Simulation summary

When Hg3ZnS4 (P-43m) is calculated with r2SCAN+rVV10, the ΔE<sub>f</sub> is -0.4 eV per atom.